First-principles data

| formula | space group | system | functional | remark | result | experimental value |
|---|---|---|---|---|---|---|
| La2Te2S | Cmc21 | - | r2SCAN+rVV10 | - | r.m.s. amplitude of vibration of lanthanum parallel to the a axis at 298 K 0.090 Å; RMS atomic displacement (La, b axis, 298 K) 0.102 Å; root-mean-square displacement of lanthanum along the c axis at 298 K 0.111 Å; r.m.s. amplitude of vibration of tellurium parallel to the a axis at 298 K 0.100 Å; RMS atomic displacement (Te, b axis, 298 K) 0.110 Å; root-mean-square displacement of tellurium along the c axis at 298 K 0.113 Å | - |
| LaGaO3 (110) covered by Pt (111) | - | - | r2SCAN+rVV10 | - | shortest nearest-neighbour distance across the interface 2.05 Å; interface dipole (ID) 1.56 eV | - |
| Sr6Sn2O | P21/c | - | r2SCAN shifted to the HSE06 gap | - | calculated absorption onset energy minus bandgap 0.25 eV; E_onset (direct absorption, α = 10/μm) 1.07 eV; direct-transition absorption coefficient α(589 nm) 42 per μm; ideal PCE at 0.5 μm absorber thickness (direct transitions only) 11.7 % | - |
| AlGaYb | P6_3/mmc, hexagonal | - | r2SCAN | metallic, and in good metals electrons carry most of the heat | ratio of bulk to shear moduli (K/G) 1.17; longitudinal sound velocity vL 4.25 km/s; shear-wave speed cs 2.69 km/s; average speed of sound 2.96 km/s; ΘD 322 K; minimum lattice thermal conductivity 0.72 W/m-K | - |
| amorphous silicon-arsenic-antimony-tellurium-selenium (16 at.% Si, 23 at.% As, 12 at.% Sb, 44.1 at.% Te and 4.9 at.% Se) | - | - | a learned potential | - | mass density 4.867 g/cm3; atomic density 30.379 atoms/nm³; average coordination number 2.783 | - |
| C6H11Cd2Cl5N2O3 | P-1, triclinic | - | r2SCAN+rVV10 shifted to the HSE06 gap | - | index of refraction at 589 nm along a principal axis tilted 41° from a 1.69; refractive index (589 nm, 37° from c) 1.74; refractive index at 589 nm for light polarized at 24° to b 1.78 | - |
| Ni2Si (100) covered by Co2Si (100) | - | - | r2SCAN+rVV10 | - | interfacial work of separation 5.95 J/m^2; shortest nearest-neighbour distance across the interface 2.25 Å; work function difference (Co2Si minus Ni2Si) -0.612 eV | - |
| OSrZn | Cmcm, orthorhombic | - | r2SCAN | - | magnetization M 0.00 Bohr magnetons per atom | - |
| RbKNa2Se2 | P4mm | - | HSE06 | - | a-axis length 4.815 Å; c lattice constant 7.815 Å; ρ 3.011 g/cm3; average nearest-neighbor distance ⟨dNN⟩ 3.088 Å; average distance from Rb to its 9 nearest neighbors 3.586 Å | - |
| coesite (O2Si) | - | ε_biax = -1% in the (100) plane | GW (G₀W₀@r2SCAN) | - | strong optical absorption onset E_onset at 10 μm⁻¹ 10.71 eV; reflectivity at 589 nm 4.154 %; RI at 589 nm 1.512; absorption index k at 589 nm 0.000; RI at 193 nm 1.582; absorption index k at 193 nm 0.000 | unstrained O2Si (coesite, monoclinic, C2/c): refractive index = 1.599 (at 589 nm) |
| Cu3Ga5Sr2 | Ibam, orthorhombic | - | r2SCAN | - | plasma frequency 4.53 eV; Fermi velocity vF (rms) 6.16 ×10⁵ m/s; ρ0λ product 15.6 ×10⁻¹⁶ Ω m²; lowest Drude plasma frequency 4.22 eV; largest principal plasma frequency 4.71 eV; resistivity × MFP along the best axis 13.9 ×10⁻¹⁶ Ω m² | - |
| perovskite DyInO3 | - | - | HSE06 | - | ρ 8.40 g/cm3; formation energy with respect to competing phases 53 meV/atom | - |
| Al2Cu3O18Se6 | P2_1/c, monoclinic | - | r2SCAN shifted to the HSE06 gap | - | E_onset (direct absorption, α = 1/μm) 3.18 eV; calculated absorption onset energy minus bandgap 0.02 eV; E_onset (direct absorption, α = 10/μm) 3.24 eV; direct-transition absorption coefficient α(589 nm) 0.00 per μm; ideal PCE at 0.5 μm absorber thickness (direct transitions only) 2.5 % | - |
| C6H2Br2N2O | P2_12_12_1, orthorhombic | pressure: 4 GPa | r2SCAN+D3(BJ)-ATM | - | calculated band gap 1.79 eV | - |
| CdGaAlTe4 | I-4 | - | AFQMC on the volume (with the RPA's size correction) | - | bulk modulus from auxiliary-field quantum Monte Carlo 34.4 GPa; volume from auxiliary-field quantum Monte Carlo 31.96 Å³ per atom; auxiliary-field quantum Monte Carlo correction to the volume -2.8 % | - |
| CrCu2NZn | P4/mmm, tetragonal | ε_biax = -1.5% in the (001) plane | LDA | - | D(E) averaged from about 0.2 eV below to about 0.2 eV above EF 0.511 states/eV per atom; spin polarization near the Fermi level 24.54 %; maximum atom-resolved spin moment 0.844 Bohr magnetons; MAE per atom (> 0 for easy axis) -0.008 meV/atom; MCA energy density (+ easy axis, − easy plane) -0.126 MJ/m³; orbital magnetic moment of the most magnetic element -0.003 Bohr magnetons | - |
| TiFe2CoNi | P4mm | - | PBEsol | - | magnetization M 1.48 Bohr magnetons per atom | - |
| Sc3AuAl3Sn2 | P-62m | - | r2SCAN | - | interband ε2 averaged over 800–2500 nm 25 | - |
| Aurivillius-phase SrBi2Ta2O9 | Cmc21 | Bi vacancy, in the growth that favours it most | r2SCAN with HSE06 band edges | further charges may be stable | formation energy with the Fermi level at midgap 2.89 eV | - |
| BaKO7Si2Y | P2_1/c, monoclinic | O vacancy (VO), at (0.18, 0.7, 0.76), Wyckoff 4e, for the growth condition that minimizes the defect's E_f | r2SCAN with HSE06 band edges | further charges may be stable | energy of formation for net charge +2 with the electron chemical potential at the VBM -4.86 eV; energy of formation for net charge +1 with the electron chemical potential at the VBM -1.64 eV; energy of formation for net charge 0 with the electron chemical potential at the VBM 0.69 eV | - |
| IPtTe2 | C2/m, monoclinic | - | r2SCAN+rVV10 | - | imaginary part of the interband dielectric function at 0.5 eV 27; imaginary part of the interband dielectric function at 0.75 eV 20; imaginary part of the interband dielectric function at 1 eV 17; imaginary part of the interband dielectric function at 1.25 eV 21; imaginary part of the interband dielectric function at 1.5 eV 16; imaginary part of the interband dielectric function at 2 eV 22 | - |
| 33R-CSi | - | - | r2SCAN | signs depend on the cell's orientation | piezoelectric stress coefficient e15 0.02 C/m²; piezoelectric stress coefficient e22 0.00 C/m²; piezoelectric stress coefficient e31 -0.01 C/m²; piezoelectric stress coefficient e33 0.06 C/m² | - |
| Ca5(BO3)3F | Cm | O vacancy, site 4b at 0.43 0.23 0.24 | DD-RSH-CAM | further charges may be stable | E(2+/1+) - E_VBM 4.71 eV; E_CBM - E(2+/1+) 3.64 eV; E(1+/0) - E_VBM 5.11 eV; E_CBM - E(1+/0) 3.25 eV | - |
| Au5Pd4 | C2/m, monoclinic | - | MS-PBEl | - | mean atomic volume 16.0 Å³ per atom | - |
| molybdenite (MoS2) | P6_3/mmc, hexagonal | substitutional I on the S site (IS) | HSE06 | - | E(1+/0) - E_VBM 0.99 eV; E_CBM - E(1+/0) 0.46 eV; E(0/1−) - E_VBM 1.44 eV; E_CBM - E(0/1−) 0.01 eV | - |
| cubic Rb2Te | - | - | r2SCAN | - | compression modulus 12 GPa | - |
| AgCdPu | P-6m2, hexagonal | - | r2SCAN | - | magnetization M 0.00 Bohr magnetons per atom | - |
| Ga2Nb3 | P4/mbm, tetragonal | - | r2SCAN+rVV10 | - | magnetization M 0.00 Bohr magnetons per atom | - |
| B2CTh | Pmma, orthorhombic | - | r2SCAN+rVV10 | - | heat of formation -0.59 eV atom⁻¹ | - |
| La4P2Te | R-3m, rhombohedral | - | r2SCAN+rVV10 | - | ρ 5.54 g/cm3 | - |
| Te3Y2 | Fddd, orthorhombic | - | r2SCAN+rVV10 shifted to the HSE06 gap | - | refractive index extrapolated to infinite wavelength 2.87; high-frequency dielectric constant ε∞ 8.23; RI at 589 nm 3.59; optical anisotropy Δn in the long-wavelength limit 0.008; Δn(589 nm) 0.071; E_onset (direct absorption, α = 1/μm) 2.08 eV | - |
| MgO2Zn | Pmc2_1, orthorhombic | substitutional Li on the Mg site (LiMg), at the defect's most favorable μ limit | r2SCAN with HSE06 band edges | further charges may be stable | formation energy with the Fermi level at midgap 0.70 eV | - |